Calculated properties

LiY3S4 (Pm-3m, cubic) by r2SCAN meta-GGA -> zz component of the Li electric-field-gradient tensor in its principal axis system 0.00 ×10²¹ V/m², zz component of the Y electric-field-gradient tensor in its principal axis system 0.49 ×10²¹ V/m², quadrupole asymmetry parameter for yttrium 0.00
LiAg2ScF6 (P2_1/c, monoclinic) by r2SCAN meta-GGA -> zz component of the Sc electric-field-gradient tensor in its principal axis system 0.26 ×10²¹ V/m², quadrupole asymmetry parameter for scandium 0.88, magnitude of C_Q(Sc) 1.37 MHz, highest nuclear quadrupole resonance frequency of scandium 0.270 MHz
C11H15N3OS (P-1, triclinic) by r2SCAN+rVV10 -> zz component of the O electric-field-gradient tensor in its principal axis system -13.0 ×10²¹ V/m², quadrupole asymmetry parameter for oxygen 0.60, magnitude of C_Q(O) 8.05 MHz, highest nuclear quadrupole resonance frequency of oxygen 2.28 MHz, zz component of the S electric-field-gradient tensor in its principal axis system -20.0 ×10²¹ V/m², quadrupole asymmetry parameter for sulfur 0.97
Zr2FeRu (P4/mmm, tetragonal) by r2SCAN meta-GGA -> zz component of the Zr electric-field-gradient tensor in its principal axis system 0.36 ×10²¹ V/m², quadrupole asymmetry parameter for zirconium 0.00, magnitude of C_Q(Zr) 1.53 MHz, highest nuclear quadrupole resonance frequency of zirconium 0.458 MHz, zz component of the Fe electric-field-gradient tensor in its principal axis system 0.44 ×10²¹ V/m², quadrupole asymmetry parameter for iron 0.00
YCu5Zn7 (Imm2, orthorhombic) by r2SCAN meta-GGA -> zz component of the Y electric-field-gradient tensor in its principal axis system 3.87 ×10²¹ V/m², quadrupole asymmetry parameter for yttrium 0.10
BaCaNiZn (R3m, rhombohedral) by r2SCAN+rVV10 -> zz component of the Zn electric-field-gradient tensor in its principal axis system 6.75 ×10²¹ V/m², quadrupole asymmetry parameter for zinc 0.00, magnitude of C_Q(Zn) 19.9 MHz, highest nuclear quadrupole resonance frequency of zinc 5.98 MHz
MgTi3Rh4 (R-3m) by r2SCAN meta-GGA -> zz component of the Mg electric-field-gradient tensor in its principal axis system 0.22 ×10²¹ V/m², quadrupole asymmetry parameter for magnesium 0.00, magnitude of C_Q(Mg) 1.06 MHz, highest nuclear quadrupole resonance frequency of magnesium 0.319 MHz
BaSr4Ca8 (C2/m, monoclinic) by r2SCAN meta-GGA -> zz component of the Ba electric-field-gradient tensor in its principal axis system -1.73 ×10²¹ V/m², quadrupole asymmetry parameter for barium 0.97, magnitude of C_Q(Ba) 9.88 MHz, highest nuclear quadrupole resonance frequency of barium 5.66 MHz